Crystal, Space group, Method, Depth of absorption at 30.4 nm by TDDFT [nm], Depth of absorption at 58.4 nm by TDDFT [nm], Reflectance at 30.4 nm by TDDFT [%], Reflectance at 58.4 nm by TDDFT [%]
Ca4IrO6, R-3c, DFT (r2SCAN), 11.1, 9.8, 4.3, 5.2